Formula, Symmetry, System, Theory, Remark, Result
Hf3C2, P-3m1, -, r2SCAN meta-GGA, -, formation enthalpy -0.92 eV/atom
"cubic germanium(111) grown on tetragonal zirconia(100), lattice match 2", -, -, r2SCAN+rVV10, -, work of separation 1.09 J m⁻²; shortest distance across the interface 1.81 Å; interface dipole (ID) 1.60 eV
Na4MgGe2Se6, C2, -, r2SCAN meta-GGA, signs depend on the cell's orientation, r22 Pockels coefficient -1.53 pm/V; r32 Pockels coefficient 0.50 pm/V; r52 Pockels coefficient -0.41 pm/V; r61 Pockels coefficient -0.30 pm/V; r41 Pockels coefficient 0.24 pm/V; r43 Pockels coefficient 0.19 pm/V
SrO2, Immm, -, r2SCAN meta-GGA, elastically unstable, elastic stiffness constant C44 34.9 GPa; elastic stiffness constant C55 52.7 GPa; elastic stiffness constant C66 -11.1 GPa
K2NaMnO4, Fddd, -, r2SCAN+U, -, absolute value of the nuclear quadrupole coupling constant of manganese 6.35 MHz; highest NQR transition frequency for Mn 1.77 MHz
TiNb6Ga, Amm2, -, r2SCAN meta-GGA, -, G-modulus 31.6 GPa; Young's modulus E 89.0 GPa; lateral contraction ratio ν 0.41; density 7.99 g cm⁻³; K 159 GPa; universal anisotropy index A^U 0.58
Co2(TeO3)F2, Pnma, -, r2SCAN+U, -, elastic stiffness constant C11 137 GPa; elastic stiffness constant C12 52.5 GPa; elastic stiffness constant C13 53.6 GPa; elastic stiffness constant C22 178 GPa; elastic stiffness constant C23 52.9 GPa; elastic stiffness constant C33 112 GPa
TlVAsI6, P312, -, r2SCAN+U+rVV10, -, EFG tensor eigenvalue V_zz for As 1.19 ×10²¹ V/m²; EFG asymmetry (As) 0.15; absolute value of the nuclear quadrupole coupling constant of arsenic 8.95 MHz; highest NQR transition frequency for As 4.49 MHz; EFG tensor eigenvalue V_zz for I 39.9 ×10²¹ V/m²; EFG asymmetry (I) 0.90
CsBiSTe, R3m, -, PBEsol0+SOC, -, c33 59.95 GPa; c44 20.37 GPa; polycrystalline Poisson's ratio ν (Hill average) 0.310; isotropic aggregate V_P 2.956 km s⁻¹; isotropic aggregate V_S 1.552 km s⁻¹; Debye temperature from elastic constants 159.2 K
HfRh, Pm-3m, -, revPBE, -, net spin moment 0.00 μB per atom
SrZrBr6, C2/m, -, r2SCAN + spin-orbit coupling, -, hole-band spin splitting 0.00 meV; valence-band spin-splitting coefficient α 0.00 eV Å; spin-splitting energy ΔE (CB) 0.00 meV; spin-splitting strength α in the conduction band 0.00 eV Å
Ba3ZnIn4, Pmmn, -, r2SCAN meta-GGA, -, EFG tensor eigenvalue V_zz for Zn 4.63 ×10²¹ V/m²; EFG asymmetry (Zn) 1; absolute value of the nuclear quadrupole coupling constant of zinc 13.7 MHz; highest NQR transition frequency for Zn 3.61 MHz
monoclinic ZnWO4, -, "4f core orbital of tungsten, reference: tungsten, in space group 229", r2SCAN meta-GGA, -, core-level binding energy referenced to the VBM 32.87 eV; core-level shift (CLS) 1.47 eV; initial-state contribution to the core-level shift 0.04 eV; BE shift due to core-hole screening 1.42 eV
Sr5O(PO4)3, P63/m, -, r2SCAN meta-GGA, -, net spin moment 0.00 μB per atom
HoMnO3, P63cm, -, revTPSS, -, formation enthalpy -2.72 eV/atom
PbCdUO6, Pmma, -, r2SCAN meta-GGA, -, incompressibility 135 GPa
Tl2USnTe4, P2/m, -, r2SCAN+rVV10, -, electron density-of-states effective mass 6.4 m₀; conduction-band effective DOS at 300 K 4.1e+20 cm^-3; E(next same-spin CB) − E(lowest CB) 0.19 eV; effective hole mass 0.34 m₀; hole DOS effective mass 0.50 m₀; VB effective density of states at 300 K 9e+18 cm^-3
Sc3PtZn2 (10-12) surface, P-3m1, -, r2SCAN meta-GGA, -, γ_surf 1.39 J m⁻²
YZrAu, P21/m, -, r2SCAN meta-GGA, -, density 8.71 g cm⁻³
Ba2YbNbO6, Fm-3m, -, r2SCAN meta-GGA, -, calculated minimum vertical gap between the valence and conduction bands 1.05 eV
RuGa2 (001) surface, Fddd, t_film = 8.7 Å, MACE-MPA-0 (machine-learned potential), -, γ_surf 1.29 J m⁻²
FeCo2Zn, Fm-3m, -, r2SCAN meta-GGA, -, density 8.718 g cm⁻³; mean nearest-neighbour (NN) spacing 2.455 Å; a 5.669 Å; average of the 8 shortest interatomic distances from the Zn site 2.455 Å
YCrW2O8, P2/c, -, r2SCAN+U, -, effective electron mass at 25° to the [101] direction 1.2 m₀; effective electron mass at 17° to the [10−1] direction 1.6 m₀; electron effective mass along the b axis 2.0 m₀
Pb4ZnTeSe4, I4/m, -, r2SCAN meta-GGA, -, formation enthalpy -0.56 eV/atom